Simulation summary

DFT (r2SCAN) predicts that RhSrO6I (P312, no. 149) has a volume of the unit cell of 126.5 Å³ and a number of formula units Z of 1. r2SCAN+rVV10 predicts that Cd2Cs2Se2S (C2/m, no. 12) has a volume of the unit cell of 460.2 Å³ and a number of atoms in the cell of 14. PET-OMat-S (machine-learned potential) predicts that CuFe2Zr3 (P4/mmm, no. 123) has a volume of the unit cell (6 atoms) of 98.66 Å³ and a volume per atom of 16.44 Å³. DFT (LDA) predicts that AlB7P8 (Imm2, no. 44) has a volume of the unit cell of 521.0 Å³ and a number of atoms in the cell of 32. r2SCAN+rVV10 predicts that TaVSbTe6 (P-1) has a volume of the unit cell (Z = 8) of 2160 Å³. DFT (r2SCAN) gives calcite-type gallium orthoborate a volume of the unit cell (hexagonal axes, 30 atoms) of 258.0 Å³ and a volume per atom of 8.600 Å³. DFT (r2SCAN) gives CaPbC2O6 (P21/c, no. 14) a volume of the unit cell of 526.4 Å³ and a number of atoms in the cell of 40. DFT (r2SCAN) gives alpha-zirconium a volume of the unit cell of 47.00 Å³ and a number of atoms in the cell of 2.